{"compound": "PdEuSi", "space_group": "P213, cubic", "method": "r²SCAN", "partial DOS of Eu 5d states at E_F per eV and Eu atom": 0.20, "partial DOS of Eu 4f states at E_F per eV and Eu atom": 0.91, "partial DOS of Pd 4d states at E_F per eV and Pd atom": 0.072, "partial DOS of Si 3p states at E_F per eV and Si atom": 0.19}
{"compound": "Pt2RhW", "space_group": "I-4m2, tetragonal", "method": "r²SCAN", "partial DOS of W 5d states at E_F per eV and W atom": 0.93, "partial DOS of Rh 4d states at E_F per eV and Rh atom": 0.67, "partial DOS of Pt 5d states at E_F per eV and Pt atom": 0.44}
{"compound": "Al2Au4Cu", "space_group": "R-3m, rhombohedral", "method": "r²SCAN", "partial DOS of Cu 3d states at E_F per eV and Cu atom": 0.089, "partial DOS of Au 5d states at E_F per eV and Au atom": 0.072, "partial DOS of Al 3p states at E_F per eV and Al atom": 0.32}
{"compound": "Nb2V3B6", "space_group": "Cmmm", "method": "r²SCAN", "partial DOS of Nb 4d states at E_F per eV and Nb atom": 0.47, "partial DOS of V 3d states at E_F per eV and V atom": 0.85, "partial DOS of B 2p states at E_F per eV and B atom": 0.053}